r2SCAN with the gap of HSE06, with independent particles run on DyTiO2N (Pna21), gap: HSE06, wavelength: 193, period: 100, width: 30, height: 150 finished: index of refraction of the film at 193 nm = 2.32, extinction coefficient k of the film at 193 nm = 0.97
r2SCAN, with independent particles run on Th2AsI2 (R-3m), gap: HSE06, wavelength: 193, period: 100, width: 30, height: 150 finished: index of refraction of the film at 193 nm = 2.17, extinction coefficient k of the film at 193 nm = 1.63